Computed values

At the r²SCAN+U level, Fe38O39 (No. 2) shows a modulus of rigidity (G) of 62 GPa and a Young's modulus of 167 GPa.
According to DFT-r2SCAN, C15 HfFe2 (Fd-3m) has a modulus of rigidity (G) of 97 GPa and a Young's modulus of 241 GPa.
At the r²SCAN+rVV10 level, Hg2Cd2ZnSe5 (No. 119) shows a modulus of rigidity (G) of 15.3 GPa, a Young's modulus of 41.9 GPa, a Poisson coefficient of 0.37, a ρ of 6.60 g/cm³, a bulk modulus (K) of 54.6 GPa and an elastic anisotropy (universal index) of 1.2.
According to DFT-r2SCAN, ordered Mg0.8Zn0.2Pt (No. 123) has a modulus of rigidity (G) of 69.0 GPa, a Young's modulus of 179 GPa, a Poisson coefficient of 0.30, a ρ of 12.4 g/cm³, a bulk modulus (K) of 147 GPa and an elastic anisotropy (universal index) of 0.70.